Compound	Symmetry	Theory	Result
InAl3P2As2	#38	GFN1-xTB (tight binding)	unit-cell volume 361.3 Å³; number of formula units Z 2; volume per atom 22.58 Å³
PbSnSTe	#11	PET-MAD-S 1.6 (machine-learned potential)	unit-cell volume (Z = 2) 245.1 Å³; volume per atom 30.63 Å³